First-principles data

| Formula | Symmetry | measured | Method | Remark | Electron effective mass [mₑ] |
|---|---|---|---|---|---|
| K2NaBr3 | Immm, orthorhombic | - | PBEsol | - | 0.35 |
| Ba3ZrF10 | Cmcm | - | r2SCAN | - | 17.00 |
| C20H10F8O4 | P-1, triclinic | - | rVV10 | - | 4.30 |
| KAuS2 | P4/mbm, tetragonal | - | r2SCAN+rVV10 | - | 0.71 |
| InGa4P4Sb | R3m | - | r2SCAN | doubtful: the gap is so narrow that the bands may be inverted | 0.16 |
| ZnInGaSeS2Te | P1, triclinic | - | PBEsol | - | 0.16 |
| Fr2MgSe2 | Ibam, orthorhombic | - | r2SCAN+rVV10 | - | 0.23 |
| Al6NP4As | P3m1, trigonal | - | BEEF-vdW | - | 0.23 |
| NaMgBi | P4/nmm, tetragonal | - | r2SCAN+rVV10 | - | 0.08 |
| Ba4Te3O | Pm-3m, cubic | - | r2SCAN | - | 0.39 |
| MgAg2SiSe4 | I-4, tetragonal | - | r2SCAN | - | 0.17 |
| TlYSe2 | R-3m, rhombohedral | - | r2SCAN+rVV10 | - | 0.79 |
| LiScSeTe | R3m, rhombohedral | - | r2SCAN | - | 1.53 |
| Na2Cu2SSe | Amm2, orthorhombic | - | PBEsol | - | 0.28 |
| Fr2VOF4·H2O | C2/c, monoclinic | - | r2SCAN+U | - | 8.10 |
| Mg2Cd3S4Se | R3m, rhombohedral | - | PBEsol+D3(BJ) | - | 0.15 |
| ScGe2SbSe2S3 | Cm | - | r2SCAN | - | 0.39 |
| Pb2OsO5(OH) | Cm, monoclinic | - | r2SCAN | - | 2.30 |
| wurtzite ZnTe | P63mc, hexagonal | ZnTe (cubic (Td), F-43m): electron mass 0.12 m_e (single crystal) | WC | - | 0.08 |
| TlNpH2Cl8 | P-1, triclinic | - | r2SCAN+rVV10 | - | 9.00 |
| BiCuSeTe | R-3m, rhombohedral | - | r2SCAN | - | 0.10 |
| CsZnInBr6 | P312, trigonal | - | r2SCAN | - | 0.67 |
| RbLiTl2BrCl3 | Pm, monoclinic | - | PBEsol | - | 0.81 |
| Ag2Li2TiS4 | I-42m, tetragonal | - | LDA | - | 1.34 |